First-principles data

Crystal	Symmetry	Functional	Bulk modulus [GPa]
orthorhombic Ru3ZrSc2Ge3	Amm2	r2SCAN	169
tetragonal Fe3Si	I-42m	r2SCAN	172
monoclinic ZnNi3B2	C2/m	r2SCAN	216
tetragonal BiSn2Ag12P	I4/mmm	MACE-MPA-0 (machine-learned potential)	71
tetragonal RuFeBaGe2	I-4m2	r2SCAN	67
cubic Zn2AgSc	Fm-3m	r2SCAN	96
monoclinic In2Pd4La3	C2/m	r2SCAN	78
monoclinic CeAsO4	P21/c	r2SCAN+U	107
Ir2Si	Pnma	r2SCAN	303
MgTi4SnC2	P-6m2	r2SCAN	121
trigonal IrFeSrO6	P312	r2SCAN+U	99
monoclinic Ga21Ni10Y4	C2/m	r2SCAN	118